Computed values

FrTlF$_2$ (space group C2/m) by r²SCAN -> electron band mass 0.64 m_e
Ag2InGaTe4 (space group I-4) by r²SCAN+rVV10 (remark: without LO-TO splitting) -> highest-frequency Γ mode without LO–TO splitting 199 1/cm
Sc$_2$NiCu$_6$ (space group C2/m), (1 0 0) surface plane, 10.9 Å film by HSE -> WF 4.20 eV
Ta$_4$PtC$_2$ (space group Cmcm) by r²SCAN -> EFG V$_{zz}$ (C) -0.30 ×10²¹ V/m²